Calculated properties

| formula | space group | system | theory | remark | result |
|---|---|---|---|---|---|
| ErAgTe₂ | P4̄2₁m | at p = 1 GPa | r²SCAN | - | density of states within about 0.2 eV of the Fermi energy 1.014 states/eV per atom; spin polarisation of the electronic states near the Fermi level -97.00 %; maximum atom-resolved spin moment 2.899 μB |
| amorphous Si70Y16B14 oxide | - | - | r2SCAN+rVV10 | a learned potential made the glass | harmonic vibrational heat capacity per unit mass at 100 K 0.254 J/g·K; harmonic vibrational heat capacity per unit mass at 150 K 0.386 J/g·K; harmonic vibrational heat capacity per unit mass at 200 K 0.496 J/g·K; harmonic vibrational heat capacity per unit mass at 250 K 0.588 J/g·K; harmonic vibrational heat capacity per unit mass at 300 K 0.665 J/g·K; harmonic vibrational heat capacity per unit mass at 400 K 0.783 J/g·K |
| Cu₃Ag | R3̄m | - | r²SCAN | - | average interband ε₂ between 800 and 2500 nm 3.0 |
| Cs₂LaCeS₄ | P2/m | - | HSE06 | - | calculated band gap 2.89 eV |
| Eu₂BrClF₂ | P4mm | evaluated at temperature T = 600 K | r²SCAN | - | median phonon mean free path for heat conduction 6.2 nm; median v_g of heat-carrying phonons 1.9 km/s; τ_median of heat-conducting phonons 3.1 ps |
| C10H16N6O4S | P-1 | - | r2SCAN+rVV10 | - | convex hull distance ΔE_hull 116 meV/atom; atomisation energy per atom 4.64 eV/atom; ρ_calc 1.61 g/cm^3 |
| NaCuZrS₃ | Cmcm | - | PBEsol | doubtful | direction-averaged hole mass m_h (harmonic mean) 0.498 m0 |
| ordered Hg₀.₅Zn₀.₅S | Pmn2₁ | thulium-for-mercury substitution (TmHg) | r2SCAN with HSE06 band edges | 4f levels left out | donor level (+1/0) above E_v 1.48 eV; donor level (+1/0) below E_c 0.01 eV |
| ZnSb₄O₉ | P2/c | temperature: 300 | Boltzmann equation in the hybrid HSE06 | - | average κ_L at 300 K (HSE06, BTE) 3.46 W/m·K; lattice thermal conductivity along the least conductive direction at 300 K (BTE, HSE06) 2.69 W/m·K; lattice thermal conductivity anisotropy ratio κ_max/κ_min at 300 K (BTE, HSE06) 1.65; HSE06 mean relative line width of the phonon modes at 300 K from the Peierls-Boltzmann equation 2.61 %; HSE06 BTE fraction of phonon thermal conductivity arising from intermode tunneling at 300 K 12.95 % |
| hexagonal MoTe₂ (0001)/RbLuS₂ (101̄1) interface, fit 2 | - | - | r2SCAN+rVV10 with HSE06 band edges | - | VBO (film − the substrate) 0.391 eV; CBO (film − the substrate) -1.63 eV |
| rock-salt indium nitride | Fm3̄m | under biaxial strain of -2.4% in the (001) plane | WC | - | strain energy 15.71 meV/atom; average in-plane normal stress (+ tensile, − compressive) -8.736 GPa |
| LaIr₂As₂ | P4/nmm | - | r²SCAN | - | La 5d PDOS at E_F (states/eV/La atom) 0.46; La 4f PDOS at E_F (states/eV/La atom) 0.11; Ir 5d PDOS at E_F (states/eV/Ir atom) 0.47; As 4s PDOS at E_F (states/eV/As atom) 0.046; As 4p PDOS at E_F (states/eV/As atom) 0.26 |
| TlPaTeO6 | P-31c | - | r²SCAN | - | convex hull distance ΔE_hull 110 meV/atom; atomisation energy per atom 5.09 eV/atom; ρ_calc 6.65 g/cm^3; energy of formation including the spin-orbit interaction -1.991 eV/atom |
| Cu2CdGeSeTe3 | Cm | +1.5% biaxial strain in the (001) plane, other dimensions held | MACE-MPA-0 (machine-learned potential) | without LO-TO splitting | highest Γ-point phonon frequency 201 cm-1 |
| La2CoFeO6 | R-3 | ion: O, by: vacancy, directions: 3 | r2SCAN+U (on a learned potential's structures, which DFT didn't relax again where its forces were small, with any size correction from that potential's own relaxations) | here with no correction for the supercell's size | activation barrier for oxygen vacancy migration in three dimensions 0.76 eV |
| Ba₂CrS₄ | Pnma | - | r2SCAN+rVV10 | - | Curie temperature T_C 11 K; mean-field ordering temperature 33 K; Weiss temperature 33 K; magnon bandwidth 17 meV; spin wave stiffness parameter D_sw 11 meV Å²; A_ex 0.05 pJ/m |
| KCdSbTe₃ | P2₁/m | - | r2SCAN+rVV10 | - | E_form -0.57 eV/atom |
| Hf2TiSiO8 | Cmm2 | -1% biaxial strain in the (001) plane | PBEsol | - | direction-averaged hole mass m_h (harmonic mean) 2.149 m0; strain energy 3.028 meV/atom; average in-plane normal stress (+ tensile, − compressive) -4.247 GPa |
| Ni2AuGa | Pmma | (100) surface, 8.9 Å film | MACE-MPA-0 (machine-learned potential) | - | surface energy per unit area 1.47 J m⁻² |
| Fe(H₂PO₄)₂·2H₂O | P2₁/c | - | HSE06 | - | calculated band gap 4.35 eV |
| PtTe | R-3m | - | r2SCAN+rVV10 | - | density of states within about 0.2 eV of the Fermi energy 0.440 states/eV per atom; average v_F 8.369 10⁵ m/s |
| Sr₆Se₅ | C2/m | - | HSE06 | - | calculated lowest direct bandgap 0.78 eV; calculated E_g^SOC 0.71 eV |
| SmBiO₂Br₂ | P4mm | - | PBEsol | - | density of states within about 0.4 eV of the Fermi energy 1.175 states/eV per atom; spin polarisation of the electronic states near the Fermi level 99.04 %; maximum atom-resolved spin moment 5.034 μB |
| Sr₃Ga₃SbSi₂O₁₄ | P321 | germanium-for-antimony substitution (GeSb) | r2SCAN with HSE06 band edges | further charges may be stable | zero-phonon transition energy for electron capture by the q = 0 defect 3.66 eV; lattice reorganization energy λ (e⁻ capture, initial q = 0) 1.53 eV; mean phonon energy ħω for electron capture at q = 0 58 meV; lower-bound Huang-Rhys factor for capture of an electron by the defect with charge 0 26.2; classical activation energy for non-radiative electron capture by a centre of charge 0 0.74 eV; photoluminescence peak energy for radiative recombination of a conduction-band electron with the defect in charge state 0 2.13 eV |
| BaTl2Se2O8 | R-3m | - | SOGGA | doubtful | direction-averaged hole mass m_h (harmonic mean) 2.740 m0 |
| Y₃Pd₁₂Sn | P4/mmm | - | r²SCAN | - | unscreened free-carrier plasma energy ħω_p 3.43 eV; minimum unscreened plasma energy over polarizations 2.97 eV; lowest volume plasmon energy E_p 9.48 eV; total solar absorptance of an opaque surface 47 %; VLT (10 nm film) 21 %; bandwidth of hyperbolic dispersion 0.00 eV |
| CsRb₂Br₃ | P3̄m1 | - | r2SCAN+rVV10 | - | effective hole mass parallel to the ab plane 3.3 m0; c-axis hole effective mass 3.9 m0 |
| interface of Al₀.₆₂₅Ga₀.₃₇₅As₀.₁₂₅Sb₀.₈₇₅ with In₀.₅Al₀.₅As₀.₇₅Sb₀.₂₅, strained to InAs (001) | - | - | HSE06 + spin-orbit coupling | - | CBO (second layer − the first layer) -0.678 eV; VBO (first layer − the second layer) 0.267 eV; calculated band gap of the first layer 1.345 eV; calculated band gap of the second layer 0.935 eV |
| AgPdSe₄ | P2/c | - | r²SCAN | - | DOS(E_F) 0.69 per eV per atom |
| YZrNi₄Ga₂ | P6̄m2 | - | r²SCAN | - | dip position in the reflection spectrum 410 nm; minimum reflectance of the dip 42 % |
| In₆Al₂P₅As₃ | Cm | - | r2SCANh | - | calculated band gap 1.58 eV |
| orthorhombic strontium plumbate | - | hole transport | r2SCAN + spin-orbit coupling | The undoped crystal's own electrons and holes change the coefficient by 10 μV/K or more up to 10¹⁹ per cm³ at 900 K, and the second set's often at heavier doping and lower temperature too. Those values hang on the gap, and on giving electrons and holes the same relaxation time. r2SCAN usually makes a gap too narrow | thermopower at 300 K for a doping level of 1e+18 cm⁻³ 666 μV/K; thermopower at 300 K for a doping level of 1e+19 cm⁻³ 468 μV/K; thermopower at 300 K for a doping level of 1e+20 cm⁻³ 278 μV/K; thermopower at 300 K for a doping level of 1e+21 cm⁻³ 110 μV/K |